compound; space group; method; electronic density of states at the Fermi level N(E_F) [per eV per atom]
PtTi4S8; C2/m; r2SCAN; 0.24